First-principles data

BaCuCr2O8 in P-1 was studied in DFT (r2SCAN), where its volume of the conventional unit cell (Z = 1) equals 159.6 Å³.
Al4PN3 in Pm-3m was studied in DFT (r2SCAN), where its cell volume V equals 82.67 Å³ and its number of formula units Z equals 1.
Within DFT-PBE, InSb is found to have a unit cell volume (8 atoms) of 290.1 Å³ and a volume per atom of 36.26 Å³.
Ba3FeTe5 in P-62m was studied in r2SCAN+rVV10, where its unit-cell volume equals 595.6 Å³ and its number of atoms in the cell equals 18.
Within vdW-DF3-opt2, MoPt in Pmma is found to have a unit cell volume (Z = 2) of 60.56 Å³ and a volume per atom of 15.14 Å³.
Within DFT (r2SCAN), RhTe2 in Pa-3 is found to have a cell volume V (Z = 4) of 274.7 Å³ and a volume per atom of 22.89 Å³.
Within DFT (LDA), C12H12N2Te2 in P-1 is found to have a conventional cell volume (Z = 1) of 294.0 Å³ and a volume per atom of 10.50 Å³.
LiCa3OsO6 in R-3c was studied in DFT (r2SCAN), where its unit cell volume (hexagonal axes, Z = 6) equals 797.3 Å³ and its volume per atom equals 12.08 Å³.
Within DFT (r2SCAN), Fe4Al3Ge in P4/mmm is found to have a unit cell volume of 92.26 Å³, a number of formula units Z of 1 and a volume per atom of 11.53 Å³.
Li2YAsO4 in P2/m was studied in DFT-PBEsol, where its unit cell volume (8 atoms) equals 89.73 Å³.
Within DFT (r2SCAN), plattnerite (PbO2) is found to have a cell volume (Z = 2) of 85.10 Å³.
Within r2SCAN+D3(BJ), Sc3Cu in Immm is found to have a volume of the conventional unit cell of 162.5 Å³, a number of formula units Z of 2 and a volume per atom of 20.31 Å³.
Within DFT-PBEsol, TiAlN2 in Cm is found to have a unit cell volume of 334.0 Å³ and a number of atoms in the cell of 32.
Ca2TaTiO6 in R3 was studied in MACE-MPA-0 (machine-learned potential), where its unit cell volume (hexagonal axes) equals 366.7 Å³ and its number of formula units Z equals 3.
NaCdIrCl6 in P-31c was studied in r2SCAN+rVV10, where its volume of the conventional unit cell (18 atoms) equals 421.4 Å³.
BaAuP in I-4m2 was studied in PET-OMat-S (machine-learned potential), where its unit-cell volume equals 318.3 Å³ and its number of atoms in the cell equals 12.
Within SevenNet-l3i5 (machine-learned potential), CoPdGe in P-62m is found to have a cell volume of 123.8 Å³, a number of formula units Z of 3 and a volume per atom of 13.76 Å³.
Within hybrid DFT (HSE06), MgAgLa4HgSn in Pmmm is found to have a unit cell volume of 241.6 Å³, a number of formula units Z of 1 and a volume per atom of 30.20 Å³.
Within rev-vdW-DF2, Mg2Pt9Ru in P4/mmm is found to have a cell volume (12 atoms) of 182.0 Å³ and a volume per atom of 15.17 Å³.
Cd5Se4Te in I-4m2 was studied in bond-order (force field), where its unit-cell volume equals 575.0 Å³, its number of formula units Z equals 2 and its volume per atom equals 28.75 Å³.
Within DFT (LDA), TiMoSTe3 in P3m1 is found to have a unit cell volume (Z = 1) of 140.3 Å³ and a volume per atom of 23.39 Å³.
Within DFT (r2SCAN), orthorhombic LuFeO3 is found to have a conventional cell volume of 220.2 Å³ and a number of atoms in the cell of 20.
TiSi in F-43m was studied in PET-OMat-S (machine-learned potential), where its unit cell volume equals 194.3 Å³ and its number of atoms in the cell equals 8.
Within HISS, TlHfS2Cl in P2_1/m is found to have a conventional cell volume (10 atoms) of 268.5 Å³ and a volume per atom of 26.85 Å³.
Within r2SCAN+rVV10, Zn4TeSe3 in P-43m is found to have a volume of the conventional unit cell of 190.5 Å³ and a number of formula units Z of 1.
RbLaSn2O6 in I-42m was studied in DFT-PBEsol, where its volume of the unit cell equals 269.8 Å³ and its number of atoms in the cell equals 20.
FrBaF3 in R3c was studied in B3LYP+SOC, where its cell volume V (hexagonal axes, Z = 6) equals 797.0 Å³.
Cs3NiCl5 in I4/mcm was studied in r2SCAN+U, where its volume of the unit cell (36 atoms) equals 1255 Å³ and its volume per atom equals 34.85 Å³.
Within DFT (r2SCAN), LiHgPO4 in I-4 is found to have a cell volume (Z = 2) of 190.0 Å³ and a volume per atom of 13.57 Å³.
defect chalcopyrite CoGa2S4 was studied in DFT (r2SCAN), where its volume of the conventional unit cell (Z = 2) equals 289.4 Å³.
Within DFT (r2SCAN), BaSrLa2F10 in I4/mmm is found to have a unit cell volume of 417.3 Å³ and a number of formula units Z of 2.
Within DFT-PBEsol, cubic diamond (C) is found to have a conventional cell volume (8 atoms) of 44.99 Å³ and a volume per atom of 5.624 Å³.